Simulation summary

When Na2ZrMo3O12 (space group No. 15) is calculated with r²SCAN, the formation energy is -2.4 eV/atom.